Calculated properties

NaSr2IrO6 (P21/c)
functional: r²SCAN
equilibrium crystal shape (ECS) elongation: 1.03
equilibrium morphology flatness: 1.074
area fraction of the dominant facet family in the Wulff shape: 19 %
⟨γ⟩_Wulff: 0.84 J/m^2
ΔE$_f$ (5 nm particle): -1.863 eV/atom
equilibrium morphology sphericity: 0.93

NaInI3 (R-3)
functional: r²SCAN+rVV10
equilibrium crystal shape (ECS) elongation: 1

Hf4N3 (R3m)
functional: r²SCAN+rVV10
equilibrium crystal shape (ECS) elongation: 1.08
equilibrium morphology flatness: 1
area fraction of the dominant facet family in the Wulff shape: 49 %
⟨γ⟩_Wulff: 2.32 J/m^2
ΔE$_f$ (5 nm particle): -1.475 eV/atom
equilibrium morphology sphericity: 0.93

Li$_3$UO$_4$ (I4/mmm, No. 139)
functional: r²SCAN
equilibrium crystal shape (ECS) elongation: 1
equilibrium morphology flatness: 1.05
⟨γ⟩_Wulff: 0.76 J/m^2
ΔE$_f$ (5 nm particle): -2.742 eV/atom

Ba$_2$Sr$_6$Ag (Fm-3m, No. 225)
functional: r²SCAN+rVV10
equilibrium crystal shape (ECS) elongation: 1
equilibrium morphology flatness: 1
⟨γ⟩_Wulff: 0.383 J/m^2
ΔE$_f$ (5 nm particle): 0.120 eV/atom
equilibrium morphology sphericity: 0.93

RbMo₃Te₃ (#176)
functional: r²SCAN+rVV10
equilibrium crystal shape (ECS) elongation: 3.31
equilibrium morphology flatness: 1
⟨γ⟩_Wulff: 0.375 J/m^2
ΔE$_f$ (5 nm particle): -0.488 eV/atom
equilibrium morphology sphericity: 0.79

HfNi$_3$P$_2$ (C2/m, No. 12)
functional: r²SCAN
equilibrium crystal shape (ECS) elongation: 1.01
equilibrium morphology flatness: 1.11
area fraction of the dominant facet family in the Wulff shape: 42 %
⟨γ⟩_Wulff: 1.534 J/m^2
ΔE$_f$ (5 nm particle): -0.696 eV/atom
equilibrium morphology sphericity: 0.92

MnSi$_2$ (P4/mmm, No. 123)
functional: r²SCAN
equilibrium crystal shape (ECS) elongation: 1.03
equilibrium morphology flatness: 1
⟨γ⟩_Wulff: 1.652 J/m^2
ΔE$_f$ (5 nm particle): -0.022 eV/atom
equilibrium morphology sphericity: 0.93